Calculated properties

Within r2SCAN, Al7Ru5Zr6 [P6_3/mcm] is found to have a mean Bader basin volume (Zr) of 15.0 Å³, a mean Bader basin volume (Ru) of 28.9 Å³ and a mean Bader basin volume (Al) of 9.5 Å³.

AgBi6S9 [C2/m] was studied in r²SCAN+rVV10, where its mean Bader basin volume (Ag) equals 19.2 Å³, its mean Bader basin volume (Bi) equals 23.3 Å³ and its mean Bader basin volume (S) equals 26.9 Å³.

Cl4KNa2Tl [P2/m] was studied in r²SCAN+rVV10, where its mean Bader basin volume (K) equals 20.7 Å³, its mean Bader basin volume (Na) equals 9.4 Å³, its mean Bader basin volume (Tl) equals 30.9 Å³ and its mean Bader basin volume (Cl) equals 34.7 Å³.

Sr2Au4Ga3Al [P-4m2] was studied in r2SCAN, where its mean Bader basin volume (Sr) equals 18.8 Å³, its mean Bader basin volume (Au) equals 28.6 Å³, its mean Bader basin volume (Ga) equals 16.9 Å³ and its mean Bader basin volume (Al) equals 10.5 Å³.